Calculated properties

Task: estimate the HSE06 result for O vacancy in TiSnO4 (space group Cmmm) (site 4j at 0 0.19 0.5) (remark: further charges may be stable; By its imaginary polar vibration the perfect crystal would distort at 0 K, and these numbers are for the undistorted form).
Answer: (2+/0) thermodynamic transition level above the valence band edge 2.82 eV and (2+/0) thermodynamic transition level below the conduction band edge 0.59 eV

Task: estimate the HSE06 result for Sr on Zr's site next to Y on Zr's site in monoclinic ZrO2 (space group P21/c) (remark: the host may rearrange around Sr_Zr–Y_Zr(-1)).
Answer: (1-/3-) thermodynamic transition level above the valence band edge 1.65 eV and (1-/3-) thermodynamic transition level below the conduction band edge 3.55 eV

Q: What does HSE06 give for As on Si's site in BaSi(PO4)2 (space group C2/m) (remark: further charges may be stable)?
A: The (1+/1-) thermodynamic transition level above the valence band edge is 3.62 eV, the (1+/1-) thermodynamic transition level below the conduction band edge is 3.78 eV, the (1-/3-) thermodynamic transition level above the valence band edge is 6.14 eV and the (1-/3-) thermodynamic transition level below the conduction band edge is 1.26 eV.

Q: What does DD-RSH-CAM give for substitutional fluorine on the oxygen site in CrVO4-type InPO4 (Wyck. 8f, x/a = 0, y/b = 0.25, z/c = 0.06) (remark: further charges may be stable)?
A: The (1+/0) thermodynamic transition level above the valence band edge is 5.82 eV, the (1+/0) thermodynamic transition level below the conduction band edge is 0.80 eV, the (0/1-) thermodynamic transition level above the valence band edge is 6.17 eV and the (0/1-) thermodynamic transition level below the conduction band edge is 0.46 eV.

Q: What does r2SCAN with HSE06 band edges give for a strontium vacancy defect in Sr2ScGaO5 (space group Ima2) (remark: further charges may be stable)?
A: The (2+/0) thermodynamic transition level above the valence band edge is 0.18 eV, the (2+/0) thermodynamic transition level below the conduction band edge is 4.32 eV, the (1-/2-) thermodynamic transition level above the valence band edge is 1.05 eV and the (1-/2-) thermodynamic transition level below the conduction band edge is 3.45 eV.

Task: estimate the DD-RSH-CAM result for substitutional tin on the gallium site in Ga2Te3 (space group Cc) (Wyckoff position 4a (0.03, 0.25, 0.5)).
Answer: (1+/0) thermodynamic transition level above the valence band edge 0.92 eV, (1+/0) thermodynamic transition level below the conduction band edge 0.57 eV, (0/1-) thermodynamic transition level above the valence band edge 0.93 eV and (0/1-) thermodynamic transition level below the conduction band edge 0.56 eV

Task: estimate the HSE06 result for a bismuth vacancy defect in BiSc(BO3)2 (space group R-3).
Answer: (1+/1-) thermodynamic transition level above the valence band edge 0.67 eV, (1+/1-) thermodynamic transition level below the conduction band edge 4.46 eV, (1-/3-) thermodynamic transition level above the valence band edge 0.83 eV and (1-/3-) thermodynamic transition level below the conduction band edge 4.29 eV

Q: What does r2SCAN+rVV10 with HSE06 band edges give for the magnesium self-interstitial in B8 MgTe (remark: further charges may be stable)?
A: The (2+/1+) thermodynamic transition level above the valence band edge is 1.46 eV, the (2+/1+) thermodynamic transition level below the conduction band edge is 0.05 eV, the (1+/0) thermodynamic transition level above the valence band edge is 1.50 eV and the (1+/0) thermodynamic transition level below the conduction band edge is 0.01 eV.

Q: What does HSE06 give for a complex of substitutional nitrogen on the oxygen site and substitutional gallium on the indium site in bixbyite In2O3 (space group Ia-3) (remark: the host may rearrange around Ga_In–N_O(+4))?
A: The (4+/3+) thermodynamic transition level above the valence band edge is 0.72 eV and the (4+/3+) thermodynamic transition level below the conduction band edge is 1.88 eV.

Task: estimate the HSE06 result for Bi vacancy in TlBiTe2 (space group R-3m).
Answer: (1+/3-) thermodynamic transition level above the valence band edge 0.22 eV and (1+/3-) thermodynamic transition level below the conduction band edge 0.45 eV

Q: What does r2SCAN with HSE06 band edges give for substitutional fluorine on the oxygen site in Ba2ZnMoO6 (space group Fm-3m) (remark: further charges may be stable)?
A: The (1+/0) thermodynamic transition level above the valence band edge is 2.91 eV and the (1+/0) thermodynamic transition level below the conduction band edge is 0.71 eV.

Task: estimate the HSE06 result for Ga on Hf's site next to Ta on Hf's site in HfZrO4 (space group Pc) (an ordered alloy) (remark: some electrons of Ga_Hf–Ta_Hf(-4) may be the host's own; the host may rearrange around Ga_Hf–Ta_Hf(-4)).
Answer: (2-/4-) thermodynamic transition level above the valence band edge 5.27 eV and (2-/4-) thermodynamic transition level below the conduction band edge 0.31 eV

Task: estimate the HSE06 result for interstitial hydrogen in KZn4P3 (space group R-3m).
Answer: (1+/1-) thermodynamic transition level above the valence band edge 0.87 eV and (1+/1-) thermodynamic transition level below the conduction band edge 0.33 eV

Q: What does HSE06 give for a complex of interstitial oxygen and a germanium vacancy defect in zinc blende SiGe (ordered alloy phase) (remark: the host may rearrange around v_Ge–O_i(-1); v_Ge–O_i(-2) can rearrange into a lower defect; the host may rearrange around v_Ge–O_i(-2); v_Ge–O_i can rearrange into a lower defect)?
A: The (1-/2-) thermodynamic transition level above the valence band edge is 0.82 eV and the (1-/2-) thermodynamic transition level below the conduction band edge is 0.28 eV.

Task: estimate the HSE06 result for S on O's site in beta-PbO (space group Pbcm) (remark: further charges may be stable).
Answer: (4+/2+) thermodynamic transition level above the valence band edge 0.53 eV, (4+/2+) thermodynamic transition level below the conduction band edge 2.42 eV, (2+/0) thermodynamic transition level above the valence band edge 1.00 eV and (2+/0) thermodynamic transition level below the conduction band edge 1.95 eV

Task: estimate the HSE06 result for Si on Hf's site next to Y on Hf's site in monoclinic HfO2 (space group P21/c) (remark: some electrons of Si_Hf–Y_Hf(-2) may be the host's own).
Answer: (1-/2-) thermodynamic transition level above the valence band edge 5.07 eV and (1-/2-) thermodynamic transition level below the conduction band edge 0.61 eV

Task: estimate the r2SCAN result for a complex of interstitial oxygen and interstitial carbon in Si.
Answer: (1+/0) thermodynamic transition level above the valence band edge 0.18 eV

Task: estimate the DD-RSH-CAM result for interstitial Se in chalcopyrite CuAlSe2 (space group I-42d).
Answer: (1+/0) thermodynamic transition level above the valence band edge 0.21 eV, (1+/0) thermodynamic transition level below the conduction band edge 2.83 eV, (0/2-) thermodynamic transition level above the valence band edge 2.50 eV and (0/2-) thermodynamic transition level below the conduction band edge 0.54 eV

Q: What does r2SCAN with HSE06 band edges give for a selenium vacancy defect in chalcopyrite CuGaSe2?
A: The (2+/0) thermodynamic transition level above the valence band edge is 0.12 eV, the (2+/0) thermodynamic transition level below the conduction band edge is 1.22 eV, the (0/1-) thermodynamic transition level above the valence band edge is 1.09 eV, the (0/1-) thermodynamic transition level below the conduction band edge is 0.26 eV, the (1-/2-) thermodynamic transition level above the valence band edge is 1.34 eV and the (1-/2-) thermodynamic transition level below the conduction band edge is 0.01 eV.

Task: estimate the r2SCAN with HSE06 band edges result for interstitial hydrogen in MgCdO2 (space group R-3m).
Answer: (1+/0) thermodynamic transition level above the valence band edge 2.92 eV and (1+/0) thermodynamic transition level below the conduction band edge 0.02 eV

Task: estimate the HSE06 result for Si vacancy in La4Si2O7Se3 (space group I41/amd).
Answer: (2-/4-) thermodynamic transition level above the valence band edge 1.35 eV and (2-/4-) thermodynamic transition level below the conduction band edge 1.98 eV

Q: What does HSE06 give for interstitial hydrogen in Na3Ag3W2O6F6 (space group R-3)?
A: The (1+/0) thermodynamic transition level above the valence band edge is 2.71 eV, the (1+/0) thermodynamic transition level below the conduction band edge is 1.31 eV, the (0/1-) thermodynamic transition level above the valence band edge is 2.76 eV and the (0/1-) thermodynamic transition level below the conduction band edge is 1.26 eV.

Task: estimate the r2SCAN with HSE06 band edges result for interstitial hydrogen in Ca5ZnO6 (space group C2/m).
Answer: (1+/1-) thermodynamic transition level above the valence band edge 3.73 eV and (1+/1-) thermodynamic transition level below the conduction band edge 1.41 eV

Q: What does r2SCAN with HSE06 band edges give for a calcium vacancy defect in Ca6HfO8 (space group Fm-3m)?
A: The (1-/2-) thermodynamic transition level above the valence band edge is 1.63 eV and the (1-/2-) thermodynamic transition level below the conduction band edge is 4.22 eV.